Simulation summary

DFT (PBEsol) predicts that MgNiPBr [Pmm2] has a unit cell volume (4 atoms) of 85.90 Å³ and a volume per atom of 21.48 Å³.
DFT (PBEsol) predicts that FeGa2Te4 [P-42m] (remark: not the ground state) has a conventional cell volume of 204.0 Å³ and a number of atoms in the cell of 7.
HSE06 hybrid DFT gives AlCu2Hf2SiAs2 [P-4m2] a unit cell volume (Z = 1) of 129.6 Å³.
AM05 gives Pt2YMg2 [I4/mmm] a unit cell volume of 195.2 Å³ and a number of atoms in the cell of 10.
rev-vdW-DF2 gives Bi2O6C2 [I-42m] a cell volume (20 atoms) of 280.6 Å³.
r2SCAN+rVV10 gives NpLiRbSe3 [P21/m] a cell volume (12 atoms) of 353.9 Å³ and a volume per atom of 29.49 Å³.
DFT-LDA predicts that InGa2Al3N6 [P1] has a unit cell volume (Z = 1) of 135.4 Å³.
r2SCAN meta-GGA gives calcium zirconium borate [R-3] a unit-cell volume (hexagonal axes, Z = 3) of 340.5 Å³.
r2SCAN meta-GGA gives NiCo3Fe8Mn4 [I4mm] a conventional cell volume (Z = 2) of 386.2 Å³.
r2SCAN meta-GGA gives Ga2Pt3Ca [P6/mmm] a unit cell volume (6 atoms) of 106.8 Å³.
DFT (PBEsol) gives BiPtSe [P213] a unit cell volume (Z = 4) of 268.0 Å³.
r2SCAN+rVV10 gives TiNa2Cs2Te4 [P42/mcm] a unit-cell volume of 739.4 Å³ and a number of atoms in the cell of 18.
r2SCAN meta-GGA predicts that Li2O [Pnma] has a unit cell volume of 90.91 Å³ and a number of atoms in the cell of 12.
HSE06 hybrid DFT gives W2Nb3 [Fmmm] a cell volume of 337.6 Å³ and a number of formula units Z of 4.
DFT-LDA gives GaTlCl2Br2 [C2/m] a unit-cell volume (Z = 2) of 303.8 Å³.
DFT-LDA gives HfHgN2 [P3m1] a unit cell volume (Z = 1) of 53.75 Å³.
r2SCAN meta-GGA predicts that C15 Fe2Zr [Fd-3m] has a unit cell volume of 358.1 Å³ and a number of atoms in the cell of 24.
rev-vdW-DF2 gives Ta2NbCN2 [Amm2] a volume of the conventional unit cell (Z = 2) of 138.8 Å³.
SCAN+rVV10 gives Cd2HgTe3 [Imm2] a unit cell volume of 410.4 Å³, a number of atoms in the cell of 12 and a volume per atom of 34.20 Å³.
SevenNet-l3i5 (machine-learned potential) predicts that lanthanum orthotantalate [C2/c] has a unit-cell volume of 337.5 Å³ and a number of formula units Z of 4.
DFT (PBEsol) gives SnPt2SrGe [P4/nmm] a volume of the unit cell of 208.4 Å³ and a number of formula units Z of 2.
DFT (PBEsol) gives Cu2GeSe3 [Cc] a volume of the conventional unit cell of 508.7 Å³ and a number of atoms in the cell of 24.
Stillinger-Weber (force field) gives Cd4S3Te [Cm] a volume of the conventional unit cell of 430.9 Å³ and a number of atoms in the cell of 16.
r2SCAN meta-GGA gives Na2S2O5 [P21/c] a volume of the unit cell (72 atoms) of 1071 Å³.
HSEsol gives GaAuZr [P63mc] a unit cell volume of 108.4 Å³ and a number of formula units Z of 2.
GFN1-xTB (tight binding) predicts that In2Al3P4As [R3m] has a unit-cell volume (hexagonal axes) of 700.7 Å³ and a number of formula units Z of 3.
SevenNet-0 (machine-learned potential) predicts that ZnGaAlO4 [Imma] has a volume of the unit cell of 287.8 Å³ and a number of formula units Z of 4.
r2SCAN+rVV10 gives HfCe3Rb4Se8 [R-3m] a unit cell volume (hexagonal axes, Z = 3) of 1495 Å³.
PET-OMat-S (machine-learned potential) predicts that Sn2STe [C2/m] has a cell volume (24 atoms) of 692.1 Å³.
PET-OMat-S (machine-learned potential) predicts that CrMoC2Te2 [P2/m] has a volume of the conventional unit cell (Z = 1) of 100.1 Å³.
r2SCAN meta-GGA gives CdMg2Sb2 [P-4m2] a cell volume V (5 atoms) of 148.8 Å³.
PET-OMAD-S (machine-learned potential) gives ScAlO3 [R3c] a conventional cell volume (hexagonal axes, 30 atoms) of 292.4 Å³.